Simulation summary

Crystal, Space group, System, Functional, Remark, Result, experiment
Janus SnSSe, P3m1, "free-standing 2D crystal, 1 layer", PBE+D3(BJ), -, cleaving energy 0.3 J m-2, -
CsKGe2Cl6, Fm-3m, -, r2SCAN+rVV10, -, volume per atom 28 Å³/atom, -
MgZnSiO4, Imma, +2.4% uniaxial strain along [001], SevenNet-0 (machine-learned potential), -, E(ε) − E(0) 3.131 meV per atom; uniaxial stress (tension positive) 4.171 GPa, -
rutile GeO2, P4_2/mnm, -, DFT (PBEsol), -, Debye temperature from elastic constants 723.7 K, Debye temperature 870 K (tetragonal)
Lu4B2O9, Cm, -, PBE0, -, formation energy per atom -3.3 eV atom⁻¹, -
IrTeCl, C2/m, -, r2SCAN+rVV10, -, crystal density 8.32 g cm⁻³; energy relative to competing phases 58 meV per atom; atomization energy per atom 4.26 eV atom⁻¹, -
radium gallium sulfide (RaGa2S4), Cccm, -, r2SCAN meta-GGA, -, crystal density 4.28 g cm⁻³; energy relative to competing phases -20 meV per atom; atomization energy per atom 4.08 eV atom⁻¹, -
c-BN, -, -2% biaxial strain in the (001) plane, HSE06@PBE, -, calculated band-gap energy 5.6 eV, "unstrained BN (zincblende, F-43m): band gap 6.4 eV (300 K)"
zirconium titanium hafnium nitride (ZrTi2HfN4), P4mm, -, MACE-MPA-0 (machine-learned potential), without LO-TO splitting, top zone-centre optical mode 567 cm-1, -
barium tin phosphide (BaSnP), P4/nmm, -, optB86b-vdW, -, crystal density 4.98 g cm⁻³; total density of states (TDOS) at EF 0.37 per eV per atom, -
tungsten molybdenum sulfide (WMoS4), R3m, +3% biaxial strain in the (0001) plane, PBE+D3(BJ), -, volume per atom 18 Å³/atom, -
Sb8Te3Se3, C2/m, -, PET-OMAD-S+D3(BJ) (machine-learned potential), -, bulk elastic modulus 49 GPa, -
ZnNbOCl4, Cm, -, r2SCAN+rVV10, -, net magnetic moment μ 0.0 μ_B/atom, -
Li2SrSnS4, I-42m, -, r2SCAN meta-GGA, -, high-frequency dielectric constant 4.66; lowest optical phonon frequency at Γ 100 cm-1; wavenumber of the highest vibrational mode at the Brillouin zone center with TO–LO splitting 424 cm-1, -
ZrSSe, -, "sheet, two layers, turned 180°, S over Zr", DFT-LDA, -, interlayer binding energy of the bilayer 0.191 J m-2, -
As, P3m1, -, r2SCAN+rVV10, -, crystal density 4.95 g cm⁻³; energy relative to competing phases 110 meV per atom; atomization energy per atom 2.95 eV atom⁻¹; total density of states (TDOS) at EF 0.25 per eV per atom, "As (R-3m): cohesive energy 302.5 kJ/mol (enthalpy of atomisation); As (grey, R-3m): density 5.73 g/cm³ (293 K)"